According to HSE06 multiphonon and radiative capture coefficients in Shockley-Read-Hall statistics, 4-nm-thick Be-doped Ga23In13N36 has a log10 of the SRH lifetime of -8.12 s.
At the HSE06 multiphonon and radiative capture coefficients in Shockley-Read-Hall statistics level, Ba in 30 nm of Ga25In11N36 shows a log10 of the SRH lifetime of -7.30 s.
According to HSE06 multiphonon and radiative capture coefficients in Shockley-Read-Hall statistics, the Ca–P pair in the 8 nm Al2Ga18In16N36 layer has a log10 of the SRH lifetime of -6.95 s.
According to HSE06 multiphonon and radiative capture coefficients in Shockley-Read-Hall statistics, Hg in 10 nm of Ga21In15N36 has a log10 of the SRH lifetime of -4.43 s.
At the HSE06 multiphonon and radiative capture in SRH statistics level, Li–O in 10 nm of Al4Ga14In18N36 shows a log10 of the SRH lifetime of -8.58 s.